| compound | space group | functional | cell volume [Å³] | number of atoms in the cell |
|---|---|---|---|---|
| Ba4Pd8As4BiSb3 | Amm2 | r²SCAN | 931.9 | 40 |